Computed values

At the r2SCAN+rVV10 level, CdGaAsO [P63mc] shows a conventional cell volume (8 atoms) of 141.6 Å³ and a volume per atom of 17.70 Å³. At the r2SCAN level, MnGeO4 [#31] shows a volume of the conventional unit cell (12 atoms) of 111.1 Å³. At the vdW-DF3-opt2 level, Ta4Au [#87] shows a volume of the unit cell (10 atoms) of 177.9 Å³. At the LAK level, zinc-blende ZnTe shows a unit cell volume of 241.0 Å³, a number of formula units Z of 4 and a volume per atom of 30.13 Å³.